First-principles data

## ThPd (Pnma)
r2SCAN meta-GGA results
magnetic moment per formula unit: 0.00 μB